## Na2NiCrF7 (Imma)
r2SCAN+U results
300 K effective density of valence-band states N_V: 2.2e+21 per cm³
E(VB) − E(VB−1) in the spin channel of the valence-band maximum: 0.00 eV
magnitude of the VBM offset between spin channels: 0.13 eV

## Ca₂Cu₃AlGe₄ (C222, orthorhombic)
DFT (r2SCAN) results
smallest principal value of the phonon-limited resistivity tensor at 300 K: 11.34 μΩ cm
maximum-to-minimum directional resistivity ratio: 1.38
phonon-limited resistivity at 77 K from the Ziman formula (r2SCAN): 2.05 μΩ cm
r2SCAN relative temperature coefficient of the electron-phonon resistivity, d(ln ρ)/dT, at 300 K: 0.364 % per K
electron transport lifetime τ_tr at 300 K (Drude model, r2SCAN): 19.0 fs
r2SCAN plasma frequency: 4.47 eV

## PrNiIn (P6̄2m, hexagonal)
DFT (r2SCAN) results
cell volume per atom: 21.8 A^3/atom

## SrCa₃Mg₃ (Cmmm, orthorhombic)
DFT (r2SCAN) results
width of the hyperbolic region: 0.00 eV
interband ε_2 averaged over 800–2500 nm: 24